DFT results

r²SCAN+SOC run on monoclinic P2S7 in P21/c, holes finished: thermopower at 900 K for a doping level of 1e+18 cm⁻³ = 735 uV/K, thermopower at 900 K for a doping level of 1e+19 cm⁻³ = 537 uV/K, thermopower at 900 K for a doping level of 1e+20 cm⁻³ = 339 uV/K, thermopower at 900 K for a doping level of 1e+21 cm⁻³ = 152 uV/K
r²SCAN+SOC run on Ba5PtSe4 in I4/mmm, holes (remark: The undoped crystal's own electrons and holes change the coefficient by 10 μV/K or more up to 10¹⁸ per cm³ at 900 K, and the second set's often at heavier doping and lower temperature too. Those values hang on the gap, and on giving electrons and holes the same relaxation time. r2SCAN usually makes a gap too narrow) finished: thermopower at 900 K for a doping level of 1e+18 cm⁻³ = 767 uV/K, thermopower at 900 K for a doping level of 1e+19 cm⁻³ = 592 uV/K, thermopower at 900 K for a doping level of 1e+20 cm⁻³ = 394 uV/K, thermopower at 900 K for a doping level of 1e+21 cm⁻³ = 206 uV/K
HSE06+SOC run on TiS2 in R-3m, electrons finished: thermopower at 900 K for a doping level of 1e+18 cm⁻³ = 86 uV/K, thermopower at 900 K for a doping level of 1e+19 cm⁻³ = -305 uV/K, thermopower at 900 K for a doping level of 1e+20 cm⁻³ = -349 uV/K, thermopower at 900 K for a doping level of 1e+21 cm⁻³ = -170 uV/K
HSE06+SOC run on monoclinic ZnInGeAs3 in Cm, holes finished: thermopower at 900 K for a doping level of 1e+18 cm⁻³ = -77 uV/K, thermopower at 900 K for a doping level of 1e+19 cm⁻³ = 238 uV/K, thermopower at 900 K for a doping level of 1e+20 cm⁻³ = 203 uV/K, thermopower at 900 K for a doping level of 1e+21 cm⁻³ = 90 uV/K
r²SCAN+SOC run on Ge-fresnoite (Ba2TiGe2O8) in P4bm, electrons finished: thermopower at 900 K for a doping level of 1e+18 cm⁻³ = -802 uV/K, thermopower at 900 K for a doping level of 1e+19 cm⁻³ = -603 uV/K, thermopower at 900 K for a doping level of 1e+20 cm⁻³ = -405 uV/K, thermopower at 900 K for a doping level of 1e+21 cm⁻³ = -209 uV/K
r²SCAN+SOC run on CuInP2Se6 in P-31c, holes (remark: The undoped crystal's own electrons and holes change the coefficient by 10 μV/K or more up to 10¹⁹ per cm³ at 600 K and up to 10²⁰ at 900 K, and the second set's often at heavier doping and lower temperature too. Those values, of which some even have their sign reversed, hang on the gap, and on giving electrons and holes the same relaxation time. r2SCAN usually makes a gap too narrow) finished: thermopower at 900 K for a doping level of 1e+18 cm⁻³ = -296 uV/K, thermopower at 900 K for a doping level of 1e+19 cm⁻³ = -248 uV/K, thermopower at 900 K for a doping level of 1e+20 cm⁻³ = 322 uV/K, thermopower at 900 K for a doping level of 1e+21 cm⁻³ = 211 uV/K
r²SCAN+SOC run on BaAlNbO5 in C2/c, electrons finished: thermopower at 900 K for a doping level of 1e+18 cm⁻³ = -814 uV/K, thermopower at 900 K for a doping level of 1e+19 cm⁻³ = -616 uV/K, thermopower at 900 K for a doping level of 1e+20 cm⁻³ = -418 uV/K, thermopower at 900 K for a doping level of 1e+21 cm⁻³ = -220 uV/K
r²SCAN+SOC run on cubic ordered GaAs0.75P0.25 in P-43m, electrons finished: thermopower at 900 K for a doping level of 1e+18 cm⁻³ = -528 uV/K, thermopower at 900 K for a doping level of 1e+19 cm⁻³ = -354 uV/K, thermopower at 900 K for a doping level of 1e+20 cm⁻³ = -224 uV/K
HSE06+SOC run on tetragonal Ag2ZnO4 in I41/a, electrons finished: thermopower at 900 K for a doping level of 1e+18 cm⁻³ = -830 uV/K, thermopower at 900 K for a doping level of 1e+19 cm⁻³ = -631 uV/K, thermopower at 900 K for a doping level of 1e+20 cm⁻³ = -433 uV/K, thermopower at 900 K for a doping level of 1e+21 cm⁻³ = -230 uV/K
HSE06+SOC run on monoclinic YTiO3F in C2/m, electrons (remark: The electrons are so heavy that they may hop rather than move in bands, which the calculation assumes) finished: thermopower at 900 K for a doping level of 1e+18 cm⁻³ = -794 uV/K, thermopower at 900 K for a doping level of 1e+19 cm⁻³ = -595 uV/K, thermopower at 900 K for a doping level of 1e+20 cm⁻³ = -396 uV/K, thermopower at 900 K for a doping level of 1e+21 cm⁻³ = -193 uV/K
r²SCAN+SOC run on triclinic C6H16O4SSn in P-1, electrons finished: thermopower at 900 K for a doping level of 1e+18 cm⁻³ = -619 uV/K, thermopower at 900 K for a doping level of 1e+19 cm⁻³ = -421 uV/K, thermopower at 900 K for a doping level of 1e+20 cm⁻³ = -227 uV/K, thermopower at 900 K for a doping level of 1e+21 cm⁻³ = -51 uV/K
r²SCAN+SOC run on monoclinic MgCd2O3 in Cc, electrons finished: thermopower at 900 K for a doping level of 1e+18 cm⁻³ = -442 uV/K, thermopower at 900 K for a doping level of 1e+19 cm⁻³ = -256 uV/K, thermopower at 900 K for a doping level of 1e+20 cm⁻³ = -101 uV/K
HSE06+SOC run on trigonal BaMg2FeH8 in P-3m1, holes (remark: The holes are so heavy that they may hop rather than move in bands, which the calculation assumes) finished: thermopower at 900 K for a doping level of 1e+18 cm⁻³ = 899 uV/K, thermopower at 900 K for a doping level of 1e+19 cm⁻³ = 700 uV/K, thermopower at 900 K for a doping level of 1e+20 cm⁻³ = 502 uV/K, thermopower at 900 K for a doping level of 1e+21 cm⁻³ = 304 uV/K
r²SCAN+SOC run on Li2In2GeS6 in Cc, holes finished: thermopower at 900 K for a doping level of 1e+18 cm⁻³ = 760 uV/K, thermopower at 900 K for a doping level of 1e+19 cm⁻³ = 562 uV/K, thermopower at 900 K for a doping level of 1e+20 cm⁻³ = 365 uV/K, thermopower at 900 K for a doping level of 1e+21 cm⁻³ = 180 uV/K
HSE06+SOC run on MgZnSe2 in Pmn21, electrons finished: thermopower at 900 K for a doping level of 1e+18 cm⁻³ = -416 uV/K, thermopower at 900 K for a doping level of 1e+19 cm⁻³ = -225 uV/K, thermopower at 900 K for a doping level of 1e+20 cm⁻³ = -79 uV/K
HSE06+SOC run on rock-salt CaS in Fm-3m, holes finished: thermopower at 900 K for a doping level of 1e+18 cm⁻³ = 700 uV/K, thermopower at 900 K for a doping level of 1e+19 cm⁻³ = 502 uV/K, thermopower at 900 K for a doping level of 1e+20 cm⁻³ = 309 uV/K, thermopower at 900 K for a doping level of 1e+21 cm⁻³ = 141 uV/K
HSE06+SOC run on orthorhombic BaSi2 in Pnma, electrons finished: thermopower at 900 K for a doping level of 1e+18 cm⁻³ = -722 uV/K, thermopower at 900 K for a doping level of 1e+19 cm⁻³ = -535 uV/K, thermopower at 900 K for a doping level of 1e+20 cm⁻³ = -340 uV/K, thermopower at 900 K for a doping level of 1e+21 cm⁻³ = -158 uV/K
HSE06+SOC run on monoclinic SnPO3F in P21/c, electrons finished: thermopower at 900 K for a doping level of 1e+18 cm⁻³ = -584 uV/K, thermopower at 900 K for a doping level of 1e+19 cm⁻³ = -387 uV/K, thermopower at 900 K for a doping level of 1e+20 cm⁻³ = -198 uV/K, thermopower at 900 K for a doping level of 1e+21 cm⁻³ = -60 uV/K
HSE06+SOC run on orthorhombic IrGa2 in Cmcm, holes finished: thermopower at 900 K for a doping level of 1e+18 cm⁻³ = 5 uV/K, thermopower at 900 K for a doping level of 1e+19 cm⁻³ = 5 uV/K, thermopower at 900 K for a doping level of 1e+20 cm⁻³ = 5 uV/K, thermopower at 900 K for a doping level of 1e+21 cm⁻³ = 3 uV/K
HSE06+SOC run on orthorhombic SrYAl3O7 in Cmm2, holes (remark: The holes are so heavy that they may hop rather than move in bands, which the calculation assumes) finished: thermopower at 900 K for a doping level of 1e+18 cm⁻³ = 828 uV/K, thermopower at 900 K for a doping level of 1e+19 cm⁻³ = 630 uV/K, thermopower at 900 K for a doping level of 1e+20 cm⁻³ = 432 uV/K, thermopower at 900 K for a doping level of 1e+21 cm⁻³ = 238 uV/K
HSE06+SOC run on orthorhombic Sr3TeSe2 in Immm, electrons finished: thermopower at 900 K for a doping level of 1e+18 cm⁻³ = -626 uV/K, thermopower at 900 K for a doping level of 1e+19 cm⁻³ = -428 uV/K, thermopower at 900 K for a doping level of 1e+20 cm⁻³ = -235 uV/K, thermopower at 900 K for a doping level of 1e+21 cm⁻³ = -82 uV/K
r²SCAN+SOC run on orthorhombic PbLa3VO8 in Cmcm, holes finished: thermopower at 900 K for a doping level of 1e+18 cm⁻³ = 796 uV/K, thermopower at 900 K for a doping level of 1e+19 cm⁻³ = 597 uV/K, thermopower at 900 K for a doping level of 1e+20 cm⁻³ = 399 uV/K, thermopower at 900 K for a doping level of 1e+21 cm⁻³ = 197 uV/K
r²SCAN+SOC run on rhombohedral KIn3Cr2O8(OH)6 in R-3m, holes finished: thermopower at 900 K for a doping level of 1e+18 cm⁻³ = 714 uV/K, thermopower at 900 K for a doping level of 1e+19 cm⁻³ = 516 uV/K, thermopower at 900 K for a doping level of 1e+20 cm⁻³ = 319 uV/K, thermopower at 900 K for a doping level of 1e+21 cm⁻³ = 138 uV/K
HSE06+SOC run on triclinic ZrC5H5Br3 in P-1, electrons (remark: The electrons are so heavy that they may hop rather than move in bands, which the calculation assumes) finished: thermopower at 900 K for a doping level of 1e+18 cm⁻³ = -791 uV/K, thermopower at 900 K for a doping level of 1e+19 cm⁻³ = -592 uV/K, thermopower at 900 K for a doping level of 1e+20 cm⁻³ = -393 uV/K, thermopower at 900 K for a doping level of 1e+21 cm⁻³ = -187 uV/K
r²SCAN+SOC run on Rb3OBr in Pm-3m, electrons (remark: The undoped crystal's own electrons and holes change the coefficient by 10 μV/K or more up to 10¹⁸ per cm³ at 900 K, and the second set's often at heavier doping and lower temperature too. Those values hang on the gap, and on giving electrons and holes the same relaxation time. r2SCAN usually makes a gap too narrow. HSE06 gives these bands a gap of 1.61 eV) finished: thermopower at 900 K for a doping level of 1e+18 cm⁻³ = -340 uV/K, thermopower at 900 K for a doping level of 1e+19 cm⁻³ = -311 uV/K, thermopower at 900 K for a doping level of 1e+20 cm⁻³ = -140 uV/K
HSE06+SOC run on monoclinic LiLa2NbO6 in P21/c, electrons finished: thermopower at 900 K for a doping level of 1e+18 cm⁻³ = -792 uV/K, thermopower at 900 K for a doping level of 1e+19 cm⁻³ = -593 uV/K, thermopower at 900 K for a doping level of 1e+20 cm⁻³ = -395 uV/K, thermopower at 900 K for a doping level of 1e+21 cm⁻³ = -200 uV/K
HSE06+SOC run on Sr2PN3 in Cmce, holes finished: thermopower at 900 K for a doping level of 1e+18 cm⁻³ = 712 uV/K, thermopower at 900 K for a doping level of 1e+19 cm⁻³ = 514 uV/K, thermopower at 900 K for a doping level of 1e+20 cm⁻³ = 319 uV/K, thermopower at 900 K for a doping level of 1e+21 cm⁻³ = 142 uV/K
HSE06+SOC run on BeZnGe2As4 in I-4, holes finished: thermopower at 900 K for a doping level of 1e+18 cm⁻³ = 614 uV/K, thermopower at 900 K for a doping level of 1e+19 cm⁻³ = 418 uV/K, thermopower at 900 K for a doping level of 1e+20 cm⁻³ = 234 uV/K, thermopower at 900 K for a doping level of 1e+21 cm⁻³ = 99 uV/K
r²SCAN+SOC run on In2SiS3 in P-1, electrons finished: thermopower at 900 K for a doping level of 1e+18 cm⁻³ = -688 uV/K, thermopower at 900 K for a doping level of 1e+19 cm⁻³ = -491 uV/K, thermopower at 900 K for a doping level of 1e+20 cm⁻³ = -296 uV/K, thermopower at 900 K for a doping level of 1e+21 cm⁻³ = -118 uV/K
HSE06+SOC run on triclinic LiCdBO3 in P-1, holes finished: thermopower at 900 K for a doping level of 1e+18 cm⁻³ = 843 uV/K, thermopower at 900 K for a doping level of 1e+19 cm⁻³ = 644 uV/K, thermopower at 900 K for a doping level of 1e+20 cm⁻³ = 446 uV/K, thermopower at 900 K for a doping level of 1e+21 cm⁻³ = 246 uV/K
HSE06+SOC run on tetragonal Sr3Ag2Sc2O5S2 in I4/mmm, electrons finished: thermopower at 900 K for a doping level of 1e+18 cm⁻³ = -552 uV/K, thermopower at 900 K for a doping level of 1e+19 cm⁻³ = -354 uV/K, thermopower at 900 K for a doping level of 1e+20 cm⁻³ = -167 uV/K
r²SCAN+SOC run on monoclinic In2AlAsSe3 in Cm, electrons finished: thermopower at 900 K for a doping level of 1e+18 cm⁻³ = -404 uV/K, thermopower at 900 K for a doping level of 1e+19 cm⁻³ = -225 uV/K, thermopower at 900 K for a doping level of 1e+20 cm⁻³ = -104 uV/K